DFT results

* HfTiN$_2$ in P4/mmm: vdW-DF-cx cell volume 42.42 Å³, number of formula units Z 1
* MnPbO$_3$ in R$\bar{3}$: GGA-PBEsol unit cell volume (hexagonal axes, 30 atoms) 450.2 Å³